According to DFT (r2SCAN), Ba3Ge6O9N4 (P3) has a vibrational Helmholtz energy A_vib at 50 K of 70 meV/atom, a vibrational Helmholtz energy A_vib at 100 K of 67 meV/atom, a vibrational Helmholtz energy A_vib at 200 K of 56 meV/atom, a vibrational Helmholtz energy A_vib at 298 K of 37 meV/atom, a vibrational Helmholtz energy A_vib at 600 K of -57 meV/atom and a vibrational Helmholtz energy A_vib at 1000 K of -236 meV/atom.
According to r²SCAN+U, Ca2CrNbO6 (P21/c) has a vibrational Helmholtz energy A_vib at 50 K of 66 meV/atom, a vibrational Helmholtz energy A_vib at 100 K of 65 meV/atom, a vibrational Helmholtz energy A_vib at 200 K of 58 meV/atom, a vibrational Helmholtz energy A_vib at 298 K of 43 meV/atom, a vibrational Helmholtz energy A_vib at 600 K of -39 meV/atom and a vibrational Helmholtz energy A_vib at 1000 K of -204 meV/atom.